Task: estimate the GGA-PBEsol result for Ga2Al3P3Sb2 (R3m).
Answer: volume of the unit cell (hexagonal axes) 706.1 Å³, number of formula units Z 3 and volume per atom 23.54 Å³

Task: estimate the r²SCAN result for Cs (Im-3m).
Answer: volume of the unit cell (2 atoms) 246.7 Å³

Task: estimate the HSE06 result for mullite-type Bi2Al4O9.
Answer: volume of the unit cell (Z = 2) 357.9 Å³ and volume per atom 11.93 Å³

Task: estimate the r²SCAN result for Ba2ZrSnO6 (Fm-3m).
Answer: volume of the unit cell (40 atoms) 578.3 Å³

Q: What does SevenNet-0 (machine-learned potential) give for Sr2ZrRuO6 (I4/m)?
A: The volume of the unit cell is 269.3 Å³ and the number of formula units Z is 2.

Q: What does r2SCAN+rVV10 give for In2HfCl6 (Fm-3m)?
A: The volume of the unit cell (36 atoms) is 968.4 Å³.

Q: What does GGA-PBEsol give for Cu4TiTe4 (I-42m)?
A: The volume of the unit cell (Z = 2) is 412.6 Å³ and the volume per atom is 22.92 Å³.

Task: estimate the HSE06 result for K3OBr (P4/mbm).
Answer: volume of the unit cell (Z = 2) 284.3 Å³

Q: What does MACE-MPA-0+D3(BJ) (machine-learned potential) give for YInSe3 (P3m1)?
A: The volume of the unit cell is 143.2 Å³ and the number of formula units Z is 1.

Q: What does PET-MAD-S 1.6 (machine-learned potential) give for TaMoCN (P-3m1)?
A: The volume of the unit cell (8 atoms) is 87.01 Å³.

Q: What does r²SCAN give for Dy5Hg2Bi (I4/mcm)?
A: The volume of the unit cell (32 atoms) is 890.2 Å³.

Q: What does GGA-PBEsol give for NbRhSi (F-43m)?
A: The volume of the unit cell is 199.8 Å³ and the number of atoms in the cell is 12.